crystal	symmetry	measured	method	remark	result
Li3SbSe4	P-43m, No. 215	-	HSE06	-	theoretical least direct gap 1.53 eV; density 3.77 g/cm³
AgSn3SbTe5	P3m1, No. 156	-	HSE06	-	theoretical least direct gap 0.34 eV
NaAlS2	I-42d, No. 122	-	HSEsol	-	theoretical least direct gap 4.72 eV; density 2.14 g/cm³
Ga2ICl7	C2	-	HSE06	-	theoretical least direct gap 3.15 eV
CsLuO2	P-3m1, No. 164	-	HSE06	-	theoretical least direct gap 4.43 eV
Ag3AsS4	I-42m	-	r2SCAN+rVV10	-	theoretical least direct gap 0.77 eV
Cs3Sb2I6Cl3	P3m1, No. 156	-	HSE06	-	theoretical least direct gap 2.42 eV
PrAcI6	P-6	-	r2SCAN	4f levels left out	theoretical least direct gap 2.93 eV
La2SnS5	Pbam	-	HSE06	-	theoretical least direct gap 0.73 eV
KCu2(SO4)2(OH)·H2O	Cm, No. 8	-	r2SCAN+rVV10	-	theoretical least direct gap 1.57 eV
GaTeCl	Pnnm, No. 58	GaTeCl (phase not stated): density 4.17 g/cm³	HSE06+D3	-	theoretical least direct gap 3.18 eV; density 4.64 g/cm³; energy above competing phases -45 meV/atom
Pb3O2(CO3)	Pnma, No. 62	-	HSE06	-	theoretical least direct gap 3.57 eV
RbPb2F5	I4/mcm, No. 140	-	HSE06	-	theoretical least direct gap 5.25 eV
Ba4BeZnP4	I222, No. 23	-	HSE06	-	theoretical least direct gap 1.30 eV
BiPaO4	R-3m, No. 166	-	HSE06	-	theoretical least direct gap 4.30 eV
MgS	P6_3/mmc, No. 194	-	HSE06	-	theoretical least direct gap 4.04 eV
Nb3SeBr7	P3m1, No. 156	-	HSE06	-	theoretical least direct gap 1.55 eV
Th3Zr2Pt5Sn5	R3m, No. 160	-	HSE06	-	theoretical least direct gap 1.33 eV
NaTiSi2O6	C2/c, No. 15	-	HSE06	-	theoretical least direct gap 2.81 eV
K2NaScBr6	P2_1/c, No. 14	-	HSE06	-	theoretical least direct gap 4.80 eV
ZnBe4O5	I-4, No. 82	-	r2SCANh	-	theoretical least direct gap 6.71 eV; density 3.96 g/cm³; energy above competing phases 60 meV/atom
Hg3Te2Se	P3_112, No. 151	-	r2SCAN+rVV10	-	theoretical least direct gap 0.73 eV
CsScI4	I4_1/a, No. 88	-	HSE06	-	theoretical least direct gap 3.99 eV
Na5LiO3	P-3m1, No. 164	-	HSE06	-	theoretical least direct gap 3.70 eV
ScAlN2	P3m1	-	HSE06	-	theoretical least direct gap 4.58 eV
Cs2CuTaS4	Fddd	-	HSE06	-	theoretical least direct gap 3.69 eV; density 4.12 g/cm³; energy above competing phases -18 meV/atom
Na2Cd4S5	R3m, No. 160	-	r2SCANh	-	theoretical least direct gap 2.16 eV; density 4.15 g/cm³; energy above competing phases 33 meV/atom
Ba2ThO4	Pbam, No. 55	-	HSE06	-	theoretical least direct gap 4.69 eV
KTaSiO5	Pba2, No. 32	-	HSE06	-	theoretical least direct gap 4.92 eV; theoretical band gap with spin-orbit coupling 4.86 eV
RbSnIBr2	Pnma, No. 62	-	HSE06	-	theoretical least direct gap 1.47 eV
Hg2SO4	P2/c, No. 13	-	HSE06	-	theoretical least direct gap 4.25 eV; theoretical band gap with spin-orbit coupling 3.45 eV; density 6.66 g/cm³; energy above competing phases -91 meV/atom
Na11Te4F3	Imm2, No. 44	-	r2SCAN	-	theoretical least direct gap 1.47 eV